DFT results

According to r2SCAN, Ni3IrGa2 (space group #10) has a principal EFG component Vzz at the Ga site of -4.91 ×10²¹ V/m², an EFG asymmetry (Ga) of 0.12, a modulus of the gallium nuclear quadrupole coupling e²Qq/h of 20.3 MHz and a highest Ga NQR frequency of 10.2 MHz. According to SevenNet-0 (machine-learned potential), NaEuAg2Cu2Ge4 (space group C222) has an E_form of -0.21 eV/atom. According to r2SCAN+rVV10 with HSE06 band edges, Cl on O's site in C6H5K2NaO7 (space group P-1) (site 2i at 0.41 0.09 0.2) has an unpaired electron number in the q = +1 state of 0.00, an unpaired electron number in the q = 0 state of 1 and an unpaired electron number in the q = -1 state of 0.00. According to r2SCAN+rVV10, Ca2Si(001) (Pnma) on top of Ba2ZnSb2(010) (Ibam) has an interfacial work of separation of 0.692 J/m², a closest atomic contact across the interface of 3.20 Å and an interface dipole potential step ΔV of 0.184 eV. According to r2SCAN+U, NiAsO4 (space group #109) (temperature: 600 K) has a 3rd-order/2nd-order force ratio in percent for thermal displacements with classical statistics of 17, a percentage of the inverse lifetime of heat-carrying phonons due to four-phonon collisions of 12 and a coherence contribution to lattice thermal conductivity in percent of 11. At the CHGNet 0.3.0 (machine-learned potential) level, Sc3CoPt2 (space group P4/mmm) (remark: doubtful: it relaxed to a cell whose proportions differ from the given one's by over 8%) shows an atomic volume of 17.1 Å3/atom. At the r2SCAN level, NbAuAl (space group #187) shows a bare Drude plasma energy of 3.03 eV, a smallest eigenvalue of the unscreened plasma frequency tensor of 2.91 eV, a lowest plasmon frequency of 13.89 eV, a solar absorptance αs (opaque) of 46 %, a visible light transmittance of a 10 nm film of 21 % and a bandwidth of hyperbolic dispersion of 0.00 eV. According to rVV10, 1T-SiTe2 (uniaxial strain ε = -2% along [11-20]) has a min. optical phonon freq. at Γ (imag. as negative) of 77.44 cm⁻¹. According to r2SCAN, Hf2AgIn (space group #123) has a per-atom electron population of the occupied In(5p) states of 2.3 and a centre of gravity of the occupied In 5p states with respect to the Fermi energy of -3.25 eV. At the r2SCAN level, the Ti3InO (001) surface (space group #63) shows a surface formation energy of 1.68 J/m². At the r2SCAN+rVV10 level, AgCuAl2Te4 (space group #82) (temperature: 300 K) shows a lattice thermal conductivity κL of 3.9 W/m-K, an isotopically pure lattice thermal conductivity of 3.9 W/m-K, a lattice thermal conductivity of a polycrystal with 100 nm grains of 1.9 W/m-K, a thermal diffusivity due to phonons of 2.8 mm²/s, an isochoric heat capacity Cv of 1.37 MJ/(m³ K) and a heat-capacity-weighted mean anharmonic linewidth relative to frequency (%) of 1.6. At the AM05 level, Pd3Sn7 (space group #229) shows a DOS within ~0.4 eV of EF of 0.511 states/eV per atom. At the r2SCAN level, PdAsTe (space group #198) shows a plasma energy ħω_p of 4.15 eV, a square root of the mean-square Fermi velocity of 5.46 ×10⁵ m/s and a bulk resistivity × electron mean free path of 16.5 ×10⁻¹⁶ Ω m². According to phonons at Γ and the response to a field (r2SCAN), LuWB4 (space group #55) (temperature: 600, bands: hse06, carriers: holes, doping: 19) has a zero-frequency dielectric constant ε(0) given to AMSET of 36.1 and a ħω_po of 23 meV. At the r2SCAN level, La2FeN3 (space group C2/c) shows a ⟨μ_spin(Fe)⟩ including induced moments of 3.97 μB. According to HSE06, a (010)-oriented surface of K(H2SO4)(HSO4) (space group #14) (2 O termination above a half-occupied layer of K and S, from the bulk band edges) has a surface ionisation energy of 8.44 eV.